Computed values

Crystal & Space group & Theory & Formation energy per atom [eV/atom] & experiment \\
\hline
wurtzite CdTe & P63mc & r2SCAN & -0.57 & CdTe (zincblende, F-43m): formation enthalpy -22.1 kcal/mol \\
Hg$_4$STe$_3$ & Pmm2 & PBEsol & -0.14 & - \\
aluminum orthophosphate & P4$_2$/m & r2SCAN & -2.55 & AlPO4 (phase not stated): formation enthalpy -1733.8 kJ/mol (single crystal, 298 K) \\
Pu$_2$NpF$_{11}$ & Ibam & r2SCAN+U & -3.96 & - \\
Hf$_3$Zr$_3$Ge$_2$Si & P$\bar{6}$2m & rMS-RPBEl & -0.76 & - \\
AlMg$_{11}$Y & C2/m & r2SCAN & -0.04 & - \\
Ga5Al3N6As2 & P3m1 & MACE-MPA-0 (machine-learned potential) & -0.54 & - \\
In$_2$Sr$_4$N & I4$_1$/amd & r2SCAN & -0.65 & - \\